Simulation summary

ReTcZn (I4mm) / DFT-r2SCAN / unit cell volume 84.72 Å³ / number of formula units Z 2
Sr2NbPbO6 (P4/mmm) / MACE-MPA-0 (machine-learned potential) / cell volume 153.9 Å³ / number of atoms in the cell 10